1. indium tellurate (space group No. 150), T = 600 K: DFT-r2SCAN third-order force as a percentage of the second-order force for classical thermal displacements 18, 4ph percentage of the scattering rate of heat-carrying modes 6, coherence contribution to lattice thermal conductivity in percent 14
2. Fm-3m SrF2(110) on P42/mnm SnO2(110), fit 2: r2SCAN+rVV10 interface separation energy 1.05 J/m², shortest interatomic distance across the interface 2.02 Å, interface dipole (ID) -2.52 eV
3. CsRe(CN)3 (space group No. 225): DFT-HSE06 calculated energy gap 0.00 eV
4. Mg2Ga2Se5 (space group No. 164), hole carriers: HSE06 with spin–orbit coupling (S²σ/τ)_max at T = 300 K subject to abs(S) ≥ 100 μV/K 2.5 ×10¹⁰ W/(m K² s)
5. Rb3K2SrBr6 (space group No. 12): r2SCAN+rVV10 ΔEf -1.89 eV per atom
6. Sr2HfS4 (space group No. 139): optPBE-vdW calculated energy gap 0.67 eV
7. Y4PtZn2Al (space group No. 166): DFT-r2SCAN absorption cross section per unit volume of a small sphere in water from 400 to 700 nm 16 μm²/μm³, absorption cross section per unit volume of a small sphere in water from 700 to 1350 nm 6.9 μm²/μm³
8. AgWCl6 (space group No. 2): r2SCAN+U+rVV10 shifted to the HSE06 gap RI at 589 nm (37° from the c axis) 2.34, RI at 589 nm (53° from the c axis) 2.47, refractive index at 589 nm for light polarized at 37° to a 2.70
9. CuBe2GaSe4 (space group No. 121), electron carriers: r2SCAN with spin–orbit coupling 900 K Seebeck coefficient when doped to 1e+18 carriers per cubic centimeter -645 uV/K, 900 K Seebeck coefficient when doped to 1e+19 carriers per cubic centimeter -448 uV/K, 900 K Seebeck coefficient when doped to 1e+20 carriers per cubic centimeter -261 uV/K, 900 K Seebeck coefficient when doped to 1e+21 carriers per cubic centimeter -117 uV/K
10. Cs3K2AuBi2 (space group No. 166): r2SCAN+rVV10 shifted to the HSE06 gap long-wavelength refractive index 2.78, optical dielectric constant 7.70, optical constant n at 589 nm 3.92, optical anisotropy Δn in the long-wavelength limit 0.593, Δn at 589 nm 1.642, direct absorption edge (α = 1 μm⁻¹) 1.65 eV
11. chalcopyrite-type CuPN2: DFT-PBEsol bulk modulus B 225 GPa
12. Ba8CaNi7F32 (space group No. 1): r2SCAN+U shear modulus of elasticity 28 GPa, modulus of elasticity in tension 74 GPa
13. K3In4Br8 (space group No. 12): DFT-HSE06 calculated energy gap 0.86 eV
14. La11Ni4In9 (space group No. 65): DFT-r2SCAN elastic modulus c11 95.3 GPa, elastic modulus c12 31.3 GPa, elastic modulus c13 41.2 GPa, elastic modulus c22 85.4 GPa, elastic modulus c23 42.8 GPa, elastic modulus c33 77.5 GPa
15. Cs3Eu2I2Br5 (space group No. 139): r2SCAN+rVV10 total magnetic moment per atom 1.17 Bohr magnetons per atom
16. Sc2Mg3 (space group No. 166): DFT-r2SCAN saturation magnetisation μ_0M_s 0.083 T, spin polarization ratio at the Fermi level -5 %
17. amorphous Ta62Ba15Zr13Ge10 oxide: r2SCAN+rVV10 (remark: a learned potential made the glass) κ_min (Cahill-Pohl, 300 K) 0.75 W/m-K, high-temperature amorphous limit of thermal conductivity (Cahill–Pohl) 0.80 W/m-K, longitudinal sound velocity 4.06 km s⁻¹, transverse speed of sound 2.19 km s⁻¹
18. Cu2AuGa2 (space group No. 12): DFT-r2SCAN electronic density of states at the Fermi level N(EF) 0.29 per eV per atom
19. amorphous Si3N4, interstitial Cl: DFT-HSE06 (remark: this method missed its lab check in oxides; a learned potential made the glass) σ of the vertical level E − EV over sites, q = 0 → -1 0.50 eV
20. Ag3Au5Sn (space group No. 44): r2SCAN+SOC calculated energy gap 0.00 eV
21. anti-ThCr2Si2-type Dy2BiO2: DFT-r2SCAN average volume per atom 20.0 A^3/atom
22. NaBa3TaO6 (space group R-3c), electrons: r2SCAN with spin–orbit coupling (S²σ/τ)_max at T = 300 K 14 ×10¹⁰ W/(m K² s), (S²σ/τ)_max at T = 600 K 27 ×10¹⁰ W/(m K² s), (S²σ/τ)_max at T = 900 K 32 ×10¹⁰ W/(m K² s)
23. (11-20) hexagonal gallium(III) phosphide surface, top layer GaP, then GaP, from the bulk band edges: DFT-r2SCAN surface electron affinity χ 3.61 eV; vs lab value: GaP (zincblende, F-43m): surface electron affinity = 3.8 eV (298 K)
24. CaInBi (space group Cmcm): r2SCAN+rVV10 imaginary dielectric function ε2 (interband only) at 3 eV 20, imaginary dielectric function ε2 (interband only) at 5 eV 6.1
25. La3Zn2Ga3 (space group No. 63): DFT-r2SCAN real part ε1 of the complex permittivity for 633 nm light 2.2, imaginary relative permittivity (2nk) at 633 nm 26
26. ZnMn2O8 (space group No. 147): r2SCAN+rVV10 electron eff. mass (ab plane) 2.0 mₑ, electron effective mass along c 2.1 mₑ
27. Co3Al2Si (space group No. 123): DFT-PBEsol (remark: without LO-TO splitting) highest optical phonon frequency at Γ 397 1/cm
28. NaFeV2O7 (space group No. 5): r2SCAN+U largest magnetic moment from the spin density integrated over an atomic sphere 4.02 Bohr magnetons
29. Cs3Tb2DyS6 (space group C2/m), Dy on Tb's site, in the growth that favours it most: r2SCAN+rVV10 with HSE06 band edges formation energy in the +2 charge state with the Fermi level at the valence band maximum 0.25 eV, formation energy in the +1 charge state with the Fermi level at the valence band maximum -0.03 eV, formation energy in the 0 charge state with the Fermi level at the valence band maximum 0.01 eV
30. La3PuO7 (space group No. 63): r2SCAN+U La 5d electron count per atom (filled states) 1.1, VBM-referenced center of mass of the occupied La 5d partial DOS -2.42 eV, La 4f electron count per atom (filled states) 0.2, VBM-referenced center of mass of the occupied La 4f partial DOS -1.40 eV, Pu 6d electron count per atom (filled states) 1.5, VBM-referenced center of mass of the occupied Pu 6d partial DOS -3.33 eV
31. LiFeGe2O6 (space group C2/c), at 300 K: r2SCAN+U median phonon mean free path for heat conduction 35 nm, median vg of heat-carrying phonons 3.3 km s⁻¹, median τ of heat-carrying phonons 9.1 ps
32. BaAuSi3 (space group No. 107): SevenNet-0 (machine-learned potential) ΔEf -0.37 eV per atom